At the r²SCAN level, Pa2H2SeS (P-3m1) shows an electric field gradient Vzz at H of -0.52 ×10²¹ V/m², an EFG asymmetry parameter η at the H site of 0.00, a size of the H NMR quadrupolar coupling CQ of 0.036 MHz, a highest nuclear quadrupole resonance frequency of hydrogen of 0.027 MHz, an electric field gradient Vzz at Se of 3.14 ×10²¹ V/m² and an EFG asymmetry parameter η at the Se site of 0.00.